DFT results

At the DFT-r2SCAN level, RbKCuP (P21/m) shows a unit cell volume of 220.5 Å³ and a number of atoms in the cell of 8.